First-principles data

compound	symmetry	theory	cell volume per atom [Å3/atom]
ordered Hf0.25Zr0.75S2	R-3m, no. 166	PET-OMat-S (machine-learned potential)	19.4